First-principles data

MACE-MPA-0 (machine-learned potential) run on NiCuAl (#74) finished: cell volume = 152.6 Å³, number of formula units Z = 4
HSE06 run on LaIrGa2 (#63) finished: unit cell volume (16 atoms) = 334.8 Å³
r2SCAN+rVV10 run on YSc2In3N6 (#164) finished: unit cell volume (Z = 1) = 149.3 Å³
HSE06 run on Mg4Ag2Au4InGa (#10) finished: unit cell volume = 216.2 Å³, number of atoms in the cell = 12
r²SCAN run on NiPd14Ga (#38) finished: unit cell volume (Z = 2) = 470.4 Å³
GGA-PBE run on ZrNbN2 (#123) finished: conventional cell volume = 45.77 Å³, number of atoms in the cell = 4, volume per atom = 11.44 Å³
GGA-PBEsol run on Fe4Co3Ni (#25) finished: unit cell volume (Z = 1) = 86.46 Å³
HSE06 run on LuTiAl6 (#187) finished: unit-cell volume = 135.8 Å³, number of formula units Z = 1
LDA run on fcc ruthenium metal finished: volume of the conventional unit cell (4 atoms) = 52.54 Å³
SevenNet-l3i5+D3(BJ) (machine-learned potential) run on In5GaSe5S (#156) finished: cell volume = 339.3 Å³, number of formula units Z = 1
r2SCAN+rVV10 run on C28H20CoN8O12 (#5) finished: unit cell volume = 1410 Å³, number of formula units Z = 2
r²SCAN run on Sr7Nb6O21 (#148) finished: cell volume V (hexagonal axes) = 1356 Å³, number of atoms in the cell = 102